copper zinc titanium sulfide (Cu2ZnTiS4) (I-42m, #121)
functional: r²SCAN
α_e: 0.525
electron polaron binding energy: 21 meV
electron polaron effective mass: 1.3 m_0
average longitudinal optical (LO) phonon energy: 39 meV

Mg3Cu8In (P3m1)
functional: r²SCAN
mean atomic volume: 14.1 Å³ per atom